DFT results

A (010) slab of Cu2ZnSiSe3S (space group Cm) was studied in r2SCAN, where its surface energy equals 0.55 J/m². A (100) slab of LaRhPdP2 (space group P4/nmm) (4.2 Å film) was studied in r2SCAN+SOC, where its surface energy equals 1.21 J/m². Within r2SCAN+rVV10, a (01-13) slab of PbSn2PoTe2 (space group P3m1) is found to have a surface energy of 0.36 J/m². Within PET-OMAD-S (machine-learned potential), a (001) slab of Pt2Pd5 (space group C2/m) (12.2 Å film) is found to have a surface energy of 1.88 J/m². Within r2SCAN, a (001) slab of RhSbP (space group P21/c) (top layer Sb, then P) is found to have a surface energy of 1.19 J/m². Within r2SCAN, a (100) slab of Mg4NiPt3 (space group I4/mmm) (top layer Mg4NiPt3, then Mg4NiPt3) is found to have a surface energy of 1.31 J/m². A (011) slab of C6O3N6 (space group P21) was studied in r2SCAN+rVV10, where its surface energy equals 0.14 J/m². A (10-10) slab of Sr2Ag3In6 (space group P-62m) (7.3 Å film) was studied in r2SCAN, where its surface energy equals 0.76 J/m². A (110) slab of L21 Ru2MnGa was studied in r2SCAN, where its surface energy equals 2.44 J/m². Within r2SCAN+rVV10, a (110) slab of Li2SrI4 (space group Cmmm) is found to have a surface energy of 0.15 J/m². Within r2SCAN, a (10-11) slab of Ba3CaIr2O9 (space group P-3m1) is found to have a surface energy of 1.21 J/m². Within r2SCAN, a (101) slab of Ta4Re3Pd (space group P4/mmm) is found to have a surface energy of 3.10 J/m². A (110) slab of FeCoAl2 (space group Fm-3m) (4.0 Å film) was studied in r2SCAN (remark: doubtful: it includes the strain energy of another functional's geometry), where its surface energy equals 1.98 J/m². A (10-1) slab of MnNb3O6 (space group C2/m) (top layer 4 O, then half a layer of Mn and Nb) was studied in r2SCAN, where its surface energy equals 0.97 J/m². Within r2SCAN, a (011) slab of LiTl2IrO6 (space group P21/c) is found to have a surface energy of 0.70 J/m². A (100) slab of La2IrAgZn (space group P21/m) (top layer Zn, then Ag) was studied in r2SCAN, where its surface energy equals 0.82 J/m².